First-principles data

Task: estimate the PBEsol result for CdY3N (Pmmm).
Answer: atomic volume 22 Å³/atom

Task: estimate the HSE06 result for CaInSn (P6_3/mmc) (at 1 GPa).
Answer: atomic volume 26 Å³/atom

Task: estimate the r²SCAN result for RuNiSi (Pnma).
Answer: atomic volume 12 Å³/atom

Task: estimate the r²SCAN result for NaTeO2Cl (P2_1/m).
Answer: atomic volume 18 Å³/atom